HfMoO4 [C2/m] was studied in r2SCAN+U shifted to the HSE06 gap, where its calculated energy difference ΔE (absorption onset minus band gap) equals 0.02 eV, its E_onset (direct absorption, α = 10/μm) equals 3.79 eV, its direct absorption coefficient at 589 nm equals 4.8 per μm and its ideal solar conversion efficiency of a 0.5 micron thick PV cell without phonon-assisted absorption equals 23.3 %. PbHgS2 [R-3m, rhombohedral] was studied in r2SCAN+rVV10 shifted to the HSE06 gap, where its calculated energy difference ΔE (absorption onset minus band gap) equals 0.61 eV, its E_onset (direct absorption, α = 10/μm) equals 2.83 eV, its direct absorption coefficient at 589 nm equals 0.00 per μm and its ideal solar conversion efficiency of a 0.5 micron thick PV cell without phonon-assisted absorption equals 6.1 %. Ag2HgGeTeS3 [Cm, monoclinic] was studied in r2SCAN+rVV10 shifted to the HSE06 gap, where its calculated energy difference ΔE (absorption onset minus band gap) equals 0.19 eV, its E_onset (direct absorption, α = 10/μm) equals 2.39 eV, its direct absorption coefficient at 589 nm equals 7.2 per μm and its ideal solar conversion efficiency of a 0.5 micron thick PV cell without phonon-assisted absorption equals 21.9 %. Within r2SCAN+rVV10 shifted to the HSE06 gap, HfHSeI [R3m, rhombohedral] is found to have a calculated energy difference ΔE (absorption onset minus band gap) of 0.46 eV, an E_onset (direct absorption, α = 10/μm) of 2.99 eV, a direct absorption coefficient at 589 nm of 0.00 per μm and an ideal solar conversion efficiency of a 0.5 micron thick PV cell without phonon-assisted absorption of 4.2 %. Within r2SCAN+rVV10 shifted to the HSE06 gap, Ra2NF [R-3m, rhombohedral] is found to have a calculated energy difference ΔE (absorption onset minus band gap) of 0.33 eV, an E_onset (direct absorption, α = 10/μm) of 2.87 eV, a direct absorption coefficient at 589 nm of 1.7 per μm and an ideal solar conversion efficiency of a 0.5 micron thick PV cell without phonon-assisted absorption of 20.1 %. Bi2AlTe2BrCl4 [C2/c, monoclinic] was studied in r2SCAN shifted to the HSE06 gap with spin–orbit coupling, where its calculated energy difference ΔE (absorption onset minus band gap) equals 0.42 eV, its E_onset (direct absorption, α = 10/μm) equals 1.70 eV, its direct absorption coefficient at 589 nm equals 11 per μm and its ideal solar conversion efficiency of a 0.5 micron thick PV cell without phonon-assisted absorption equals 17.5 %. Within r2SCAN+rVV10 shifted to the HSE06 gap, C24H18Cl4Mn2N12 [P-1, triclinic] is found to have a calculated energy difference ΔE (absorption onset minus band gap) of 0.03 eV, an E_onset (direct absorption, α = 10/μm) of 4.68 eV, a direct absorption coefficient at 589 nm of 0.00 per μm and an ideal solar conversion efficiency of a 0.5 micron thick PV cell without phonon-assisted absorption of 9.4 %. Within r2SCAN+rVV10 shifted to the HSE06 gap, K3Mg2USe6 [C2/m, monoclinic] is found to have a calculated energy difference ΔE (absorption onset minus band gap) of 0.25 eV, an E_onset (direct absorption, α = 10/μm) of 2.77 eV, a direct absorption coefficient at 589 nm of 0.00 per μm and an ideal solar conversion efficiency of a 0.5 micron thick PV cell without phonon-assisted absorption of 12.0 %. La4Se7S [P1, triclinic] was studied in r2SCAN+rVV10 shifted to the HSE06 gap, where its calculated energy difference ΔE (absorption onset minus band gap) equals 1.17 eV, its E_onset (direct absorption, α = 10/μm) equals 1.78 eV, its direct absorption coefficient at 589 nm equals 31 per μm and its ideal solar conversion efficiency of a 0.5 micron thick PV cell without phonon-assisted absorption equals 5.4 %. Within r2SCAN shifted to the HSE06 gap with spin–orbit coupling, AlSiPo [R-3m, rhombohedral] is found to have a calculated energy difference ΔE (absorption onset minus band gap) of 0.82 eV, an E_onset (direct absorption, α = 10/μm) of 2.52 eV, a direct absorption coefficient at 589 nm of 3.0 per μm and an ideal solar conversion efficiency of a 0.5 micron thick PV cell without phonon-assisted absorption of 13.5 %. Within r2SCAN+U shifted to the HSE06 gap, CrVO4 [P21, monoclinic] is found to have a calculated energy difference ΔE (absorption onset minus band gap) of 0.16 eV, an E_onset (direct absorption, α = 10/μm) of 2.43 eV, a direct absorption coefficient at 589 nm of 0.00 per μm and an ideal solar conversion efficiency of a 0.5 micron thick PV cell without phonon-assisted absorption of 17.3 %. LiBa3US6 [R-3c, rhombohedral] was studied in r2SCAN+rVV10 shifted to the HSE06 gap, where its calculated energy difference ΔE (absorption onset minus band gap) equals 0.48 eV, its E_onset (direct absorption, α = 10/μm) equals 3.47 eV, its direct absorption coefficient at 589 nm equals 0.00 per μm and its ideal solar conversion efficiency of a 0.5 micron thick PV cell without phonon-assisted absorption equals 2.7 %.